Simulation summary

With GW (G0W0@PBEsol), we obtain for Hf3ZrO8 (P-4m2) a theoretical smallest direct gap of 6.061 eV. With GGA-PBE, we obtain for BeMn(OH)₄ (P2₁, No. 4) an energy of formation of -1.41 eV per atom. With r²SCAN, we obtain for zinc-blende MnSe (F-43m) a net moment of 0.00 μB per atom. With HSE, we obtain for NaAgTe (Pnma) a theoretical least direct gap of 1.25 eV. With r2SCAN+U, we obtain for BaYFe4O7 (C2) an energy of formation of -2.23 eV per atom. Calculations on U₁₀Si₉ (C2/m, No. 12) with r²SCAN yield a largest atomic moment of 0.73 μB, a magnetisation of 0.00 T, a size of the spin polarisation at Fermi level of 0.0 % and a lead of parallel spins over the best other order of -6 meV per magnetic atom. Calculations on Lu₂Ru₃B₁₀ (P2/m, No. 10) with GGA-PBE yield a volume of 9.7 Å³ per atom. Calculations on MgCdO₂ (R3̄m, No. 166) with HSE yield a theoretical least direct gap of 3.42 eV.